First-principles data

formula & space group & system & theory & remark & result \\
\hline
Cu$_{2}$IrMg & No. 123 & - & PBEsol+SOC & - & density of states within about 0.2 eV of the Fermi energy 0.531 states/eV per atom; avg. Fermi velocity v$_{F}$ 4.864 10⁵ m/s \\
NaO$_{8}$Ta$_{3}$ & No. 72 & Cl on the O site, site 8j at 0.01 0.83 0, in the growth that favours it most & r2SCAN with HSE06 band edges & further charges may be stable & defect formation energy E^f for a mid-gap Fermi level -0.01 eV \\
CsHoCoSe3 & Cmcm & at 600 K & r2SCAN+rVV10 & - & median heat-carrier speed in the least thermally conductive direction 1.1 km/s; median lifetime of phonons carrying heat along the worst-conducting direction 8.9 ps \\
CuNdSn & No. 186 & - & r2SCAN meta-GGA & - & ⟨V$_{Bader}$⟩(Nd) 20.9 Å³; ⟨V$_{Bader}$⟩(Cu) 19.0 Å³; ⟨V$_{Bader}$⟩(Sn) 29.8 Å³ \\
amorphous Zn47Sn37W16 oxide & - & - & r2SCAN+rVV10 & a learned potential made the glass & density (d) 6.381 g cm⁻³; modulus of elasticity in tension 98.950 GPa; mean cationic coordination number ⟨CN⟩ 5.066; mean bond distance 2.000 angstrom; ΔE$_{form}$ -1.810 eV per atom \\
Cu2(PO4)F & C2/c & - & r2SCAN meta-GGA & - & spacing between the uppermost valence band and the next one of like spin 0.00 eV \\
R-3c Fe$_{2}$O$_{3}$(10-11)/Pca2$_{1}$ HfO$_{2}$(100) & - & - & r2SCAN+rVV10 & - & work of separation W$_{sep}$ 1.98 J/m²; shortest film–substrate distance 1.92 angstrom; interfacial dipole -0.427 eV \\
As$_{4}$Ni$_{3}$PdTi$_{2}$Zr & No. 6 & - & r2SCAN meta-GGA & - & stiffness matrix element C$_{44}$ 74.3 GPa; stiffness matrix element C$_{55}$ 57.3 GPa; stiffness matrix element C$_{66}$ 68.7 GPa; stiffness matrix element C$_{15}$ -2.9 GPa; stiffness matrix element C$_{25}$ -3.2 GPa; stiffness matrix element C$_{35}$ -4.0 GPa \\
Si & No. 17 & - & r2SCAN meta-GGA & - & stiffness matrix element C$_{44}$ 72.5 GPa; stiffness matrix element C$_{55}$ 70.7 GPa; stiffness matrix element C$_{66}$ 57.0 GPa \\
I$_{2}$Na & No. 15 & - & r2SCAN+rVV10 & - & imaginary part of the dielectric constant due to interband transitions at 3 eV 0.13; imaginary part of the dielectric constant due to interband transitions at 5 eV 0.03 \\
Ag$_{2}$CdSSe$_{3}$Si & No. 8 & - & r2SCAN+rVV10 & - & root-mean-square displacement of silver atoms along a at 298 K 0.245 angstrom; rms displacement of Ag along the b axis at 298 K 0.250 angstrom; rms vibrational amplitude of silver in the c direction at 298 K 0.225 angstrom; root-mean-square displacement of cadmium atoms along a at 298 K 0.157 angstrom; rms displacement of Cd along the b axis at 298 K 0.151 angstrom; rms vibrational amplitude of cadmium in the c direction at 298 K 0.177 angstrom \\
SrSn & Cmcm & (110) surface, ending in Sr over Sn & r2SCAN meta-GGA & - & electron work function 1.93 eV \\
Ba2Nb2O7 & Cmc21 & - & r2SCAN meta-GGA & - & mean atomic volume 15.0 A^3/atom \\
AgYZn4 & P6/mmm & - & HISS & - & lowest q = 0 optical phonon frequency ν$_{opt}$ (minus sign if imaginary) 72.50 1/cm \\
GaSbO4 & Cmmm & at 600 K & r2SCAN meta-GGA & - & phonon thermal conductivity in the a direction inside one 100 nm grain 10 W m-1 K-1; κ$_{L}$ along b in a single 100 nm grain 6.2 W m-1 K-1; κ$_{L}$ along c in a single 100 nm grain 14 W m-1 K-1 \\
orthorhombic NiO$_{3}$Y perovskite (100) surface & - & 8.2 Å film & r2SCAN meta-GGA & - & largest local spin magnetic moment μ$_{spin}$ 0.963 Bohr magnetons \\
As$_{2}$Fr$_{2}$V & No. 72 & - & r2SCAN+rVV10 & - & density of states effective mass for electrons 0.95 m_e; N$_{C}$ (300 K) 2.3e+19 cm⁻³; energy separation to the next conduction band of the same spin 0.73 eV; valence-band hole effective mass 0.28 m_e; valence-band density-of-states effective mass 2.1 m_e; effective density of states at the valence band edge at 300 K 7.8e+19 cm⁻³ \\
Cu4MnSi2S7 & C2 & - & r2SCAN meta-GGA & - & stiffness matrix element C$_{11}$ 130 GPa; stiffness matrix element C$_{12}$ 69.9 GPa; stiffness matrix element C$_{13}$ 53.4 GPa; stiffness matrix element C$_{22}$ 115 GPa; stiffness matrix element C$_{23}$ 70.8 GPa; stiffness matrix element C$_{33}$ 133 GPa \\
AgNa$_{2}$PaTe$_{4}$ & No. 10 & - & r2SCAN+rVV10 & - & theoretical direct band gap with SOC 0.18 eV \\
U & Cmcm & - & r2SCAN meta-GGA & - & ⟨V$_{Bader}$⟩(U) 19.6 Å³ \\
LiTlY2S4 & Cmcm & - & r2SCAN shifted to the HSE06 gap & - & long-wavelength index of refraction 2.42; electronic contribution to the dielectric constant 5.84; real refractive index (589 nm) 2.57; double refraction at long wavelengths 0.044; birefringence value (Δn) at λ = 589 nm 0.053; direct optical absorption onset E$_{onset}$ at 1 μm⁻¹ 2.71 eV \\
BiIn$_{4}$P$_{2}$Sb & No. 25 & -1.5% uniaxial strain along [100], other dimensions held & r2SCAN meta-GGA & - & elastic strain energy 2.061 meV atom⁻¹; longitudinal stress in uniaxial tension (+) or compression (−) -1.416 GPa \\
Ga$_{2}$Se$_{2}$Te & No. 109 & +1% biaxial strain in the (100) plane & GGA-PBEsol & - & theoretical band gap 1.57 eV \\
gamma-Cl$_{2}$Pd & - & at 600 K & r2SCAN+rVV10 & - & median mean free path (MFP) of heat-conducting phonons 8.1 nm; median group velocity of heat-carrying phonons 1.9 km/s; median lifetime of heat-carrying phonons 3.3 ps \\